First-principles data

We ran PBEsol on SrScO [P2/m] and found that its E_form is -2.00 eV per atom.
We ran r2SCAN on triclinic Be3Sn2P4Se [#1] and found that its E_form is -0.39 eV per atom.
We ran an index that was given by hand on hexagonal WReB4 [#187] (gap: HSE06) (remark: with an index that was given by hand) and found that its two-pitch best-focus delta of the mask is 5.6 nm, its film thickness required to reach an optical density of 3 at 193 nm is 44 nm, its photomask dense-line image contrast is 97.5 %, its film n at 193 nm is 2.80 and its k (film, λ = 193 nm) is 2.29.
We ran r2SCAN on SrSc2O4 [Pnma] and found that its E_form is -3.65 eV per atom.
When a nearest-neighbor Si_Zr–C_O pair in monoclinic zirconium dioxide [#14] is calculated with r2SCAN, the (4+/3+) level relative to the valence band maximum is 1.95 eV, the (3+/2+) level relative to the valence band maximum is 2.07 eV and the (2+/2-) level relative to the valence band maximum is 2.65 eV.
When the (10-11) surface of hcp Cd [P63/mmc] (ending in Cd over Cd) is calculated with r2SCAN, the WF is 3.91 eV. In the lab, Cd (P63/mmc) shows a work function of 4 eV (photoelectric).
When the (010) surface of In2Al3P3As2 [Cm] (6.1 Å film) is calculated with HSE06, the surface energy σ is 0.81 J/m2.
We ran PBEsol on cubic CsVCl6 [#216] and found that its minimum optical phonon frequency ω_min at the Γ point (imaginary modes negative) is 37.77 1/cm and its birefringence n_∥ − n_⊥ relative to the optic axis is 0.000.
When trigonal Sc9Al3O2 [#164] is calculated with r2SCAN, the computed band-gap energy is 0.00 eV.
We ran r2SCAN on tetragonal Y5NiAg4 [#123] and found that its real permittivity ε′ at 633 nm is -3.4 and its optical dielectric constant (imaginary part, 633 nm) is 7.2.
We ran r2SCAN on Ba4Sc2Hf2O11 [Ima2] and found that its density is 6.61 g/cc, its decomposition energy ΔE_d (compound minus competing phases) is 42 meV atom⁻¹ and its cohesive energy of the solid is 6.68 eV per atom.
We ran r2SCAN with spin–orbit coupling on electron carriers in double perovskite Sr2CaTeO6 and found that its maximum PF/τ at 300 K is 5.0 ×10¹⁰ W/(m K² s), its maximum PF/τ at 600 K is 15 ×10¹⁰ W/(m K² s) and its maximum PF/τ at 900 K is 25 ×10¹⁰ W/(m K² s).
When ZrSi2(010) deposited on hexagonal MoTe2(0001) is calculated with r2SCAN+rVV10, the shortest distance across the interface is 2.88 angstrom and the interface dipole is -0.79 eV.
We ran r2SCAN on orthorhombic CaPb4S5 [#71] and found that its electron effective mass m* is 0.28 m0.
We ran r2SCAN+rVV10 on monoclinic C16H6O8Pb2 [#12] and found that its per-atom electron population of the occupied Pb(6s) states is 1.9, its VBM-referenced center of mass of the occupied Pb 6s partial DOS is -5.73 eV, its per-atom electron population of the occupied Pb(6p) states is 1.0, its VBM-referenced center of mass of the occupied Pb 6p partial DOS is -3.85 eV, its per-atom electron population of the occupied H(1s) states is 0.7 and its VBM-referenced center of mass of the occupied H 1s partial DOS is -5.97 eV.
We ran r2SCAN on Ag2Bi2ZrO4Se2 [I4/mmm] and found that its cell length a is 3.832 angstrom, its unit-cell edge length c is 24.92 angstrom, its density is 8.594 g/cc, its mean nearest-neighbour (NN) spacing is 2.455 angstrom, its minimum first-shell distance around O is 2.281 angstrom and its maximum distance from O to its first-shell neighbors is 2.710 angstrom.
We ran r2SCAN+rVV10 on C10H10Cl10Cu3N2 [P-1] and found that its E_above_hull is 162 meV atom⁻¹, its cohesive energy of the solid is 4.23 eV per atom and its density is 2.32 g/cc.
We ran r2SCAN on tetragonal Ga2SnBi2 [#139] and found that its DOS within ~0.4 eV of E_F is 0.463 states/eV per atom.
When MnPaAsO6 [P-31c] is calculated with r2SCAN+U, the energy separation to the next valence band of the same spin is 0.10 eV.
We ran r2SCAN with HSE06 band edges on the Cl_O defect in rhombohedral BaMg3(CO3)4 [#155] (9e (0.87, 0, 0.5)) and found that its (+/0) level relative to the valence band maximum is 3.94 eV, its (+/0) level's depth below the conduction band minimum is 2.87 eV, its (0/-) level relative to the valence band maximum is 4.28 eV and its (0/-) level's depth below the conduction band minimum is 2.53 eV.
When orthorhombic GaBAsSb [#25] (at 1.5 gigapascals) is calculated with PBEsol, the volume is 19.9 A^3/atom.
We ran r2SCAN on orthorhombic Dy3Pt5Ga6 [#59] and found that its density is 12.53 g/cc, its decomposition energy ΔE_d (compound minus competing phases) is -11 meV atom⁻¹ and its DOS(E_F) is 0.48 per eV per atom.
We ran PBEsol on orthorhombic PdAuNiIn [#47] and found that its incompressibility is 168 GPa.
When monoclinic CeNbO4I [#12] is calculated with r2SCAN, the ρλ product along the least favorable axis is 794 ×10⁻¹⁶ Ω m² and the spin polarization P of the electric current is -81 %.
We ran r2SCAN on hexagonal scandium monoxide (ScO) [#194] and found that its T_lum (film thickness 10 nm) is 52 %, its width of the hyperbolic region is 0.22 eV and its avg. Im ε_inter for λ from 800 to 2500 nm is 6.0.
When tetragonal NiPt8 [#139] is calculated with r2SCAN, the Ni local moment is 1.27 μ_B.
When cubic YAlF6 [#225] ((001)-plane biaxial strain: +3%, cell clamped out of plane) is calculated with PBEsol, the ΔE vs. the undeformed cell is 21.51 meV atom⁻¹ and the average in-plane normal stress (+ tensile, − compressive) is 6.790 GPa.
We ran r2SCAN+rVV10 on amorphous Zn38Sn33In29 oxide (remark: a learned potential made the glass) and found that its isochoric specific heat capacity from harmonic phonons at 500 K is 0.463 J g⁻¹ K⁻¹ and its isochoric specific heat capacity from harmonic phonons at 600 K is 0.476 J g⁻¹ K⁻¹.
We ran r2SCAN with spin–orbit coupling on electrons in KMgPO4·H2O [Pmn21] and found that its thermoelectric power at 300 K and a carrier density of 1e+18 cm⁻³ is -398 μV K⁻¹, its thermoelectric power at 300 K and a carrier density of 1e+19 cm⁻³ is -208 μV K⁻¹ and its thermoelectric power at 300 K and a carrier density of 1e+20 cm⁻³ is -66 μV K⁻¹.
When rhombohedral In4NP3 [#160] ((0001)-plane biaxial strain: +3%, cell clamped out of plane) is calculated with PET-OMAD-S (machine-learned potential), the minimum optical phonon frequency ω_min at the Γ point (imaginary modes negative) is 43.44 1/cm.
We ran GW (G0W0 from r2SCAN) on RbPbGeO3F [P-6m2] and found that its computed E_g^dir is 5.038 eV.
We ran r2SCAN on orthorhombic Mg2NiRhGe2 [#72] and found that its width of the hyperbolic region is 0.00 eV and its avg. Im ε_inter for λ from 800 to 2500 nm is 27.